Formula & Space group & Functional & Heat capacity at constant volume (50 K) [J/(mol K)] & Heat capacity at constant volume (100 K) [J/(mol K)] & Heat capacity at constant volume (200 K) [J/(mol K)] & Heat capacity at constant volume (298 K) [J/(mol K)] & Heat capacity at constant volume (600 K) [J/(mol K)] & Heat capacity at constant volume (1000 K) [J/(mol K)] & observed \\
\hline
beta-CrPO$_{4}$ & - & r2SCAN+U & 5.4 & 26.4 & 67.2 & 93.0 & 128.4 & 141.0 & - \\
BaSr$_{2}$F$_{6}$ & I4/mmm & r²SCAN & 43.2 & 118.8 & 185.4 & 205.2 & 219.6 & 222.3 & - \\
Nb4AlC3 & P63/mmc & r²SCAN & 16.0 & 63.2 & 121.6 & 152.8 & 184.8 & 193.6 & heat capacity = 158 J/(mol K) (Ti4AlN3 type, ceramic, 298 K) \\
ordered Sr$_{0.5}$Ca$_{0.5}$Te & P4/mmm & r2SCAN+rVV10 & 24.4 & 40.2 & 47.2 & 48.6 & 49.6 & 49.8 & - \\
Sr$_{3}$BiRhO$_{6}$ & R-3c & r²SCAN & 48 & 120 & 200 & 234 & 263 & 271 & - \\
Na$_{6}$BeS$_{4}$ & P6$_{3}$mc & r²SCAN & 55 & 150 & 227 & 250 & 268 & 272 & - \\
MgV$_{4}$S$_{8}$ & F-43m & r²SCAN & 39 & 134 & 244 & 283 & 313 & 320 & - \\
CaGa$_{2}$As$_{2}$ & P6$_{3}$/mmc & r²SCAN & 36.0 & 80.0 & 110.0 & 117.5 & 123.0 & 124.0 & - \\